Computed values

| Formula | Space group | Method | Result |
|---|---|---|---|
| CrCu4S4 | I-42m | r2SCAN meta-GGA | energy above hull 73 meV/atom; cohesive energy 3.85 eV/atom; states at Fermi level 0.24 per eV per atom; unenhanced Sommerfeld coefficient 5.13 mJ/(mol K²); density 4.76 g/cm³ |
| BaCu8As4 | I4/m | r2SCAN meta-GGA | energy above hull 0.0 meV/atom; cohesive energy 3.71 eV/atom; states at Fermi level 0.29 per eV per atom; unenhanced Sommerfeld coefficient 9.0 mJ/(mol K²); density 7.33 g/cm³ |
| Fe2CoSr3O9 | C2/m | r2SCAN+U | energy above hull 21 meV/atom; states at Fermi level 0.08 per eV per atom; unenhanced Sommerfeld coefficient 2.7 mJ/(mol K²); density 5.60 g/cm³ |
| EuHg2In | Fm-3m | r2SCAN meta-GGA | energy above hull 0.0 meV/atom; cohesive energy 1.88 eV/atom; states at Fermi level 0.47 per eV per atom; unenhanced Sommerfeld coefficient 4.40 mJ/(mol K²); density 10.98 g/cm³; formation energy with spin-orbit coupling -0.542 eV/atom |
| CuYLa2 | P4mm | r2SCAN meta-GGA | energy above hull 55 meV/atom; cohesive energy 4.04 eV/atom; states at Fermi level 0.92 per eV per atom; unenhanced Sommerfeld coefficient 8.64 mJ/(mol K²); density 6.10 g/cm³ |
| Cr23C6-type Al2Ni21B6 | - | r2SCAN meta-GGA | energy above hull 0.0 meV/atom; cohesive energy 5.23 eV/atom; states at Fermi level 0.53 per eV per atom; unenhanced Sommerfeld coefficient 36.0 mJ/(mol K²); density 8.08 g/cm³ |
| AlCuPtTi | F-43m | r2SCAN meta-GGA | energy above hull 0.0 meV/atom; cohesive energy 5.23 eV/atom; states at Fermi level 0.33 per eV per atom; unenhanced Sommerfeld coefficient 3.08 mJ/(mol K²); density 9.70 g/cm³; formation energy with spin-orbit coupling -0.767 eV/atom |
| Ir2CrHf | P4/mmm | r2SCAN meta-GGA | energy above hull 3 meV/atom; cohesive energy 6.71 eV/atom; states at Fermi level 0.44 per eV per atom; unenhanced Sommerfeld coefficient 4.16 mJ/(mol K²); density 16.37 g/cm³; formation energy with spin-orbit coupling -0.686 eV/atom |
| Co3Pt | I4/mmm | r2SCAN meta-GGA | energy above hull 45 meV/atom; cohesive energy 5.04 eV/atom; states at Fermi level 0.86 per eV per atom; unenhanced Sommerfeld coefficient 8.12 mJ/(mol K²); density 12.71 g/cm³; formation energy with spin-orbit coupling -0.068 eV/atom |
| Li3CmBi2 | P-3m1 | r2SCAN meta-GGA | energy above hull 0.0 meV/atom; cohesive energy 2.95 eV/atom; states at Fermi level 0.03 per eV per atom; unenhanced Sommerfeld coefficient 0.10 ×10⁻⁴ k_B/K per atom; density 8.13 g/cm³; net moment 7 μB per formula unit |
| TiVCAs | P63mc | r2SCAN meta-GGA | energy above hull 0.0 meV/atom; cohesive energy 5.80 eV/atom; states at Fermi level 0.20 per eV per atom; unenhanced Sommerfeld coefficient 1.92 mJ/(mol K²); density 6.19 g/cm³ |
| Co4Ir3 | Immm | r2SCAN meta-GGA | energy above hull 78 meV/atom; cohesive energy 5.68 eV/atom; states at Fermi level 1.12 per eV per atom; unenhanced Sommerfeld coefficient 18.48 mJ/(mol K²); density 15.38 g/cm³; formation energy with spin-orbit coupling 0.071 eV/atom |